crystal, symmetry, theory, result
Li3Cu2W4O16, P1, DFT-r2SCAN, shortest W–O distance 1.75 angstrom; shortest Cu–O distance 1.82 angstrom; shortest Li–O distance 1.95 angstrom
RbNa5Te3, Cmcm, r2SCAN+rVV10, shortest Na–Te distance 3.04 angstrom; shortest Na–Na distance 3.14 angstrom; shortest Rb–Te distance 3.77 angstrom
Cs2ZrBr5Cl, I4mm, r2SCAN+rVV10, shortest Zr–Cl distance 2.46 angstrom; shortest Zr–Br distance 2.63 angstrom; shortest Cs–Br distance 3.79 angstrom
VFe6Ge, P4/mmm, DFT-r2SCAN, shortest Fe–Fe distance 2.49 angstrom; shortest V–Fe distance 2.49 angstrom; shortest Fe–Ge distance 2.51 angstrom
Rh3In, I4/mmm, DFT-r2SCAN, shortest Rh–In distance 2.76 angstrom; shortest Rh–Rh distance 2.76 angstrom
Nb5Ge, Cmmm, DFT-r2SCAN, shortest Nb–Nb distance 2.79 angstrom; shortest Nb–Ge distance 2.81 angstrom
TaVPd4, Pmmm, DFT-r2SCAN, shortest Pd–Pd distance 2.70 angstrom; shortest V–Pd distance 2.74 angstrom; shortest Ta–Pd distance 2.76 angstrom
VNi3Ir, Cm, DFT-r2SCAN, shortest Ni–Ni distance 2.49 angstrom; shortest V–Ni distance 2.50 angstrom; shortest V–Ir distance 2.51 angstrom
SrRhSi2, P21/m, DFT-r2SCAN, shortest Rh–Si distance 2.38 angstrom; shortest Si–Si distance 2.49 angstrom; shortest Sr–Si distance 3.10 angstrom
Ti12ZnAl3, P4/mmm, DFT-r2SCAN, shortest Ti–Ti distance 2.84 angstrom; shortest Ti–Zn distance 2.84 angstrom; shortest Ti–Al distance 2.85 angstrom
SrCaLa2Co, P4/mmm, DFT-r2SCAN, shortest La–Co distance 2.72 angstrom; shortest Ca–Co distance 3.01 angstrom; shortest Sr–Ca distance 3.84 angstrom
NiV2Te4, C2/m, DFT-r2SCAN, shortest Ni–Te distance 2.64 angstrom; shortest V–Te distance 2.66 angstrom
SrLa7, Fm-3m, DFT-r2SCAN, shortest La–La distance 3.80 angstrom; shortest Sr–La distance 3.80 angstrom
KYAs2O7, C2, DFT-r2SCAN, shortest As–O distance 1.66 angstrom; shortest Y–O distance 2.21 angstrom; shortest K–O distance 2.55 angstrom
Co4RhPt, Cmcm, DFT-r2SCAN, shortest Co–Co distance 2.52 angstrom; shortest Co–Rh distance 2.54 angstrom; shortest Co–Pt distance 2.55 angstrom
BaCu2Au9, I41/amd, DFT-r2SCAN, shortest Cu–Au distance 2.67 angstrom; shortest Ba–Au distance 3.49 angstrom
Ba3Ni3Zn, Cmcm, DFT-r2SCAN, shortest Ni–Ni distance 2.42 angstrom; shortest Ni–Zn distance 2.54 angstrom; shortest Ba–Ni distance 2.86 angstrom
Mo3Se2S4, P-6m2, r2SCAN+rVV10, shortest Mo–S distance 2.41 angstrom; shortest Mo–Se distance 2.51 angstrom
La2Rh2Ga, Immm, DFT-r2SCAN, shortest Rh–Ga distance 2.61 angstrom; shortest La–Rh distance 2.98 angstrom
RbAcCr2O8, P-3m1, DFT-r2SCAN, shortest Cr–O distance 1.59 angstrom; shortest Ac–O distance 2.48 angstrom; shortest Rb–O distance 3.05 angstrom
Cs2AcNp2O7, P2_1, r2SCAN+U, shortest Np–O distance 1.95 angstrom; shortest Ac–O distance 2.60 angstrom; shortest Cs–O distance 2.99 angstrom
RbNaTl2I4, P2/m, r2SCAN+rVV10, shortest Na–I distance 3.33 angstrom; shortest Tl–I distance 3.42 angstrom; shortest Rb–I distance 3.51 angstrom
K2TeO3, P-3, DFT-r2SCAN, shortest Te–O distance 1.86 angstrom; shortest K–O distance 2.71 angstrom
Pd5Au7, C2/m, DFT-r2SCAN, shortest Pd–Au distance 2.80 angstrom